Computed values

K5CuAs2 (R-3m) / PBEsol / formation energy: -0.32 eV per atom
monoclinic Y2Mo2Si2C (C2/m) / r²SCAN / calculated band gap: 0.00 eV
cubic Li4MoBr6F (F-43m) / HSE06 / sizes of the largest moments within atomic spheres (Mo): 2.25 μB
HfZrO4 (Pc), F on O's site next to Sr on Hf's site, an ordered alloy / r²SCAN / lowest energy found relative to the nearest pair (charge -1, 3.55 Å apart): 0.45 eV / lowest energy found relative to the nearest pair (charge -1, 3.74 Å apart): 0.44 eV / lowest energy found relative to the nearest pair (charge -1, 4.45 Å apart): 0.42 eV / lowest energy found relative to the nearest pair (charge -1, 4.74 Å apart): 0.43 eV / lowest energy found relative to the nearest pair (charge -1, 4.77 Å apart): 0.49 eV / lowest energy found relative to the nearest pair (charge -1, 4.81 Å apart): 0.38 eV
cubic Sr2CrVO6 (Fm-3m) / r2SCAN+U / rms displacement along one axis at 298 K (Sr): 0.077 Å / rms displacement along one axis at 298 K (Cr): 0.052 Å / rms displacement along one axis at 298 K (V): 0.058 Å / rms displacement along one axis at 298 K (O): 0.080 Å
Se3Te2 (Cc), +3.6% biaxial strain in the (001) plane / MGGAC / electron effective mass: 0.60 electron masses
baghdadite (Ca3ZrSi2O9), N(O), 4e site at (0.38, 0.61, 0.73), most favorable growth conditions for the defect / r2SCAN with HSE06 band edges / formation energy with Fermi level in mid gap: 1.23 eV
BaLu2O4 (Fd-3m) / r²SCAN / static dielectric constant: 15.7